Simulation summary

formula; symmetry; theory; result
TiOsAs; P4/nmm; r2SCAN+rVV10; volume of the conventional unit cell (6 atoms) 93.54 Å³
Ta₂NbWMo₂; Cmm2; GGA-PBEsol; "volume of the conventional unit cell 196.6 Å³; number of atoms in the cell 12"
Hf₂Zr₇TlC₈Sb; R3m; r2SCAN meta-GGA; volume of the unit cell (hexagonal axes, Z = 3) 841.3 Å³
Ge₂S₂TeSe; P3m1; PBE+D3(BJ); unit cell volume (12 atoms) 259.7 Å³
RbSiN₂H; Cmce; r2SCAN+rVV10; "volume of the unit cell 540.4 Å³; number of formula units Z 8; volume per atom 13.51 Å³"
MgCdS₂; P4̄m2; SevenNet-0 (machine-learned potential); "unit-cell volume 98.33 Å³; number of formula units Z 1"
CuInO2; P4mm; PBE+D3(BJ); cell volume V (4 atoms) 48.58 Å³
CsY₂Br₇; Cmmm; AM05; "conventional cell volume 720.7 Å³; number of formula units Z 2"
Al₄Sb₃Bi; P4̄m2; GGA-PBE; "unit cell volume (Z = 1) 247.7 Å³; volume per atom 30.96 Å³"
HfMo₂N₃; C2/m; GGA-PBE; "volume of the unit cell 256.5 Å³; number of formula units Z 4; volume per atom 10.69 Å³"
YIn₂AlN₄; I4̄; PET-OMAD-S (machine-learned potential); "unit cell volume 233.5 Å³; number of atoms in the cell 16"
palladium silicide (Pd₂Si); Fm3̄m; rSCAN; cell volume (12 atoms) 184.4 Å³
CeRhIn₅; P4/mmm; optB88-vdW; cell volume (Z = 1) 167.7 Å³
Ag₂GeS₃; Cmc2₁; GGA-PBEsol; unit cell volume (Z = 4) 517.2 Å³
Ba₆Au₅Sn; Immm; r2SCAN meta-GGA; "unit cell volume 790.3 Å³; number of formula units Z 2; volume per atom 32.93 Å³"
SiGe₃O₈; Pmmm; SevenNet-l3i5 (machine-learned potential); "cell volume 111.1 Å³; number of atoms in the cell 12"